Computed values

tetragonal Eu(HF2)F (space group No. 129) was studied in r2SCAN meta-GGA, where its theoretical E_g (direct) equals 0.42 eV.